Computed values

monoclinic Si2SSe3 in C2/m; HSE06+D3; volume of the unit cell 699.8 Å³; number of formula units Z 4; volume per atom 29.16 Å³
KNaHgF6 in P312; r²SCAN+SOC; volume of the unit cell 160.4 Å³; number of atoms in the cell 9